Computed values

## NaSbTe₂ (space group R3̄m, No. 166), neutral vacancy on the Sb sublattice, Sb-rich
r2SCAN+rVV10 results
formation energy E_f: 2.27 eV

## YPt2Si2 (space group I4/mmm)
GGA-PBEsol results
lowest zone-center optical phonon frequency (negative if imaginary): 58.93 1/cm